DFT results

crystal  space group  functional  bulk modulus [GPa]
Ca4Se3O  No. 221  PBEsol  57
elpasolite K2NaScF6  -  CHGNet 0.3.0 (machine-learned potential)  37